Computed values

1. CaMoF5 (P21/c): r²SCAN+U energy above the hull (EAH) 37 meV atom⁻¹, mass density 3.56 g/cc
2. half-Heusler TiCoAs: r²SCAN energy above the hull (EAH) 0.0 meV atom⁻¹, crystal binding energy relative to isolated atoms 4.95 eV/atom, mass density 7.00 g/cc
3. Ba5In2 (C2/c): r²SCAN energy above the hull (EAH) 35 meV atom⁻¹, crystal binding energy relative to isolated atoms 2.50 eV/atom, mass density 4.47 g/cc
4. Zr3BrCl7 (P3m1): r²SCAN+rVV10 energy above the hull (EAH) 0.0 meV atom⁻¹, crystal binding energy relative to isolated atoms 4.64 eV/atom, mass density 3.60 g/cc